Computed values

r2SCAN with spin–orbit coupling predicts that holes in tetragonal Cu2AlBSe4 in I-4, no. 82 has a thermopower S with 1e+18 carriers/cm³ at 600 K of 670 μV/K, a thermopower S with 1e+19 carriers/cm³ at 600 K of 473 μV/K, a thermopower S with 1e+20 carriers/cm³ at 600 K of 288 μV/K and a thermopower S with 1e+21 carriers/cm³ at 600 K of 141 μV/K.
r2SCAN+rVV10 shifted to the HSE06 gap gives rhombohedral RbYPo2 in R-3m, no. 166 a computed absorption threshold measured from the band-gap energy of 0.77 eV, an absorption threshold for vertical transitions at α = 10 μm⁻¹ of 2.59 eV, a 589 nm absorption coefficient due to k-conserving transitions of 0.00 per μm and a photovoltaic efficiency limit of a 0.5 μm film from direct optical transitions of 8.4 %.
r2SCAN gives tetragonal Hf2TiIn in I4/mmm, no. 139 a real permittivity ε′ at 633 nm of 0.25 and an ε_2 at 633 nm of 23.
HSE06 gives a neutral molybdenum-site vacancy (v_Mo) (site 2 of 3) in monoclinic V4Mo5 in C2/m, no. 12 (36-atom cell) a DOS within ~0.4 eV of E_F of 0.608 states/eV per atom.
HSE06 gives trigonal Pr2GeBr2 in P-3m1, no. 164 (remark: 4f levels left out) a computed minimum direct band gap of 0.72 eV.
r2SCAN+rVV10 predicts that amorphous Si89Al11 oxynitride with 85% N (remark: a learned potential made the glass; this method failed its lab check; its conductivities tend to be low) has a diffuson thermal conductivity (Allen-Feldman) at room temperature of 1.40 W/m-K and a D_th at room temperature of 0.671 mm²/s.
r2SCAN with spin–orbit coupling gives holes in trigonal YAgS2 in P3m1, no. 156 a maximum S²σ/τ at room temperature of 19 ×10¹⁰ W/(m K² s), a maximum S²σ/τ at 600 K of 44 ×10¹⁰ W/(m K² s) and a maximum S²σ/τ at 900 K of 73 ×10¹⁰ W/(m K² s).
r2SCAN gives the (010) triclinic NaCuZr2F11 surface in P-1, no. 2 (terminated by F over NaF and F, from the bulk band edges) a surface ionization potential of 6.40 eV.
HSE06 predicts that rhombohedral AgGePSe in R3m, no. 160 has a minimum optical phonon frequency ω_min at the Γ point (imaginary modes negative) of 34.39 cm-1.
r2SCAN+rVV10 predicts that rhombohedral Rb4TlNp3Se8 in R-3m, no. 166 has a computed band gap E_g of 0.00 eV.
r2SCAN gives tetragonal Sr2MgIn4Ga3 in P-4m2, no. 115 a plasma frequency ω_p of 4.01 eV, an rms electron group velocity at E_F of 8.27 ×10⁵ m/s, a ρ_0λ product of 26.6 ×10⁻¹⁶ Ω m², an ω_p,min of 2.23 eV, a maximum plasma frequency of 4.66 eV and a product of resistivity and electron mean free path along the most favourable axis of 20.4 ×10⁻¹⁶ Ω m².
PBEsol+SOC predicts that tetragonal Li2MnCl4 in I-4, no. 82 (spins parallel) has a net magnetization of 0.71 μB/atom.
r2SCAN gives orthorhombic ZrNb2C2 in Immm, no. 71 a heat of formation of -0.74 eV per atom.
r2SCAN+rVV10 gives SrNb2O6(010) on GaP(110) an interfacial work of separation of 0.581 J/m2, a shortest distance across the interface of 1.99 Å and an interface dipole (ID) of -1.15 eV.
r2SCAN+U gives rutile VO2 in P42/mnm, no. 136 a heat of formation of -2.46 eV per atom. Experiment gives it a formation enthalpy of -713 kJ/mol (tetragonal).
r2SCAN predicts that a-SiO2/largely crystalline HfO2 with a mixed GeO_x–PmO_x layer (75% Ge, 25% Pm) (remark: a learned potential made the glass) has a ΔV_th of -0.128 V, an increase in total thickness (Δd) of 2.697 Å and an energy per cation relative to the crystalline oxide of 0.074 eV.
r2SCAN predicts that tetragonal Zr5Co2Au in I4/mcm, no. 140 has a Fermi-level DOS including spin-orbit effects of 0.72 per eV per atom.
r2SCAN gives orthorhombic AlOF in Pnma, no. 62 (at 300 K) a third-order force as a percentage of the second-order force for classical thermal displacements of 13, a percent of heat-carrying phonon scattering due to four-phonon processes of 12 and a coherence contribution to lattice thermal conductivity in percent of 14.
PET-OMAD-S+D3(BJ) (machine-learned potential) predicts that monoclinic BiAsSe2Te in P21/m, no. 11 (at 3 GPa) has a minimum optical phonon frequency ω_min at the Γ point (imaginary modes negative) of 46.22 cm-1.
r2SCAN predicts that orthorhombic Ba4AlSn3 in Pmm2, no. 25 has a number of electrons in occupied 5p states per Sn atom of 3.6 and an occupied Sn 5p band center relative to the Fermi level of -1.76 eV.
r2SCAN predicts that triclinic Sc2ZrTaN5 in P-1, no. 2 has a crystallographic density D_x of 6.40 g/cm³, an E_hull (compound itself excluded from the hull) of 33 meV/atom and an atomization energy per atom of 6.86 eV per atom.
r2SCAN gives Cd3Zn3S2Se4 in Cm an electron effective mass of 0.13 m₀.
r2SCAN+rVV10 predicts that monoclinic Mg3AsP in P21/m, no. 11 has an As-site V_zz of 1.66 ×10²¹ V/m², a η_Q(As) of 0.50, an abs(C_Q) for As of 12.5 MHz, a position of the highest-frequency peak in the arsenic NQR spectrum of 6.48 MHz, a P-site V_zz of 0.88 ×10²¹ V/m² and a η_Q(P) of 0.78.
HSE06 predicts that orthorhombic PbBF5 in Pmn21, no. 31 has an absorption edge at α = 10 μm⁻¹ of 7.160 eV, a power reflection coefficient at 589 nm of 5.335 %, a refractive index at 589 nm of 1.601, a k (589 nm) of 0.000, a refractive index at 193 nm of 1.911 and a k (193 nm) of 0.000.
r2SCAN with HSE06 band edges predicts that a fluorine-on-sulfur antisite (F_S) in monoclinic KHfS2F in P21/m, no. 11 (site 2e at 0.66 0.25 0.37, in the growth that favours it most) (remark: further charges may be stable) has a defect formation energy of the +1 charge state for E_F at the valence band edge of -1.81 eV.
r2SCAN+U predicts that rhombohedral Sr3FeScO6 in R-3c, no. 167 has a phonon cutoff frequency of 617 cm-1, a ⟨ω_ph⟩ of 291 cm-1, a Debye characteristic temperature from the first moment of the phonon spectrum of 559 K, a largest gap in the phonon spectrum of 6 cm-1, a vibrational energy at 0 K of 54.1 meV/atom and a c_v at 298 K of 0.496 J/(g K).
r2SCAN predicts that titanium interstitial migration in rock salt MgO (+4 charge state) (remark: In r2SCAN another form that isn't compact lies up to 0.3 eV below the one that the barrier counts from; this method missed its lab check) has a ΔE_m for three-dimensional migration of 2.43 eV.
r2SCAN gives tetragonal HgPd4F12 in I4/mmm, no. 139 a d_NN(Pd–F) of 2.01 Å and a d_NN(Hg–F) of 2.41 Å.
HSE06 gives Ruddlesden–Popper Ba3Zr2O7 a computed minimum direct band gap of 4.85 eV and a computed E_g (with SOC) of 4.68 eV.
r2SCAN gives cubic YTh3N in Pm-3m, no. 221 a crystallographic density D_x of 10.04 g/cm³, an E_hull (compound itself excluded from the hull) of 121 meV/atom, an atomization energy per atom of 6.01 eV per atom and a density of states at the Fermi energy of 1.16 per eV per atom.
r2SCAN+rVV10 with HSE06 band edges predicts that Cr(110) on HfO2(210) (polar orthorhombic hafnia structure) has an electron barrier height of 2.33 eV.
HSE06 gives Si on N's site in wurtzite GaN in P63mc a ZPL energy for hole capture by the -1 charge state of 1.80 eV and a mean energy of the phonons coupled to hole capture by a centre of charge -1 of 65 meV.